Calculated properties

We ran r²SCAN on Y3AgAu [Cmcm, #63] and found that its energy above hull is 60 meV/atom, its cohesive energy is 4.23 eV/atom, its states at Fermi level is 0.54 per eV per atom, its unenhanced Sommerfeld coefficient is 6.40 mJ/(mol K²), its density is 7.48 g/cm³ and its formation energy with spin-orbit coupling is -0.508 eV/atom.

When V2CuS4 [Imm2, #44] (at 10 GPa) is calculated with PBEsol+DMFT, the electronic heat capacity coefficient γ is 13.643 mJ/(mol K²).

We ran r²SCAN on LaY2Ag3 [P4/mmm, #123] and found that its energy above hull is 5 meV/atom, its cohesive energy is 3.76 eV/atom, its states at Fermi level is 0.68 per eV per atom, its unenhanced Sommerfeld coefficient is 9.60 mJ/(mol K²) and its density is 7.08 g/cm³.

When BaAu2Ga5 [C2/m, #12] is calculated with r²SCAN, the energy above hull is 51 meV/atom, the cohesive energy is 3.29 eV/atom, the states at Fermi level is 0.28 per eV per atom, the unenhanced Sommerfeld coefficient is 5.36 mJ/(mol K²), the density is 8.76 g/cm³ and the formation energy with spin-orbit coupling is -0.418 eV/atom.